DFT results

TiO3 in Cmcm | B1WC | calculated smallest direct gap 3.864 eV
Al4Pt3Ru in P4/mmm | LDA (remark: doubtful: it includes the strain energy of another functional's geometry) | formation energy -0.9 eV/atom